Simulation summary

When Ru$_5$Pt$_4$ (I4/mmm) is calculated with DFT (r2SCAN), the Re(ε) at 633 nm is -31 and the optical dielectric constant (imaginary part, 633 nm) is 38. We ran DFT (r2SCAN) on In$_6$Sn (R-3) and found that its Re(ε) at 633 nm is -38 and its optical dielectric constant (imaginary part, 633 nm) is 23. When ZrNi$_2$Al$_5$ (I4/mmm) is calculated with DFT (r2SCAN), the Re(ε) at 633 nm is 3.0 and the optical dielectric constant (imaginary part, 633 nm) is 20. We ran DFT (r2SCAN) on CaAgGa$_4$ (Cmcm) and found that its Re(ε) at 633 nm is -18 and its optical dielectric constant (imaginary part, 633 nm) is 28. We ran DFT (r2SCAN) on TiPdPt$_4$ (Cmmm) and found that its Re(ε) at 633 nm is 0.91 and its optical dielectric constant (imaginary part, 633 nm) is 42. When La$_2$NiPt$_3$In$_2$ (P3m1) is calculated with DFT (r2SCAN), the Re(ε) at 633 nm is -2.0 and the optical dielectric constant (imaginary part, 633 nm) is 12. We ran DFT (r2SCAN) on Hf2Ir3Pt3 (Pmmm) and found that its Re(ε) at 633 nm is 9.8 and its optical dielectric constant (imaginary part, 633 nm) is 20. We ran DFT (r2SCAN) on RhPd$_4$Pt$_5$ (P4/mmm) and found that its Re(ε) at 633 nm is -23 and its optical dielectric constant (imaginary part, 633 nm) is 22. When LaPtGa2Al4 (P4/mmm) is calculated with DFT (r2SCAN), the Re(ε) at 633 nm is 2.3 and the optical dielectric constant (imaginary part, 633 nm) is 19. We ran DFT (r2SCAN) on ScPdPtCu (I-4m2) and found that its Re(ε) at 633 nm is -1.1 and its optical dielectric constant (imaginary part, 633 nm) is 27. We ran DFT (r2SCAN) on Ti3Nb3Sb2 (R32) and found that its Re(ε) at 633 nm is 1.6 and its optical dielectric constant (imaginary part, 633 nm) is 26. When tin ditelluride (SnTe$_2$) (Pbca) is calculated with r²SCAN+rVV10, the Re(ε) at 633 nm is 11 and the optical dielectric constant (imaginary part, 633 nm) is 13.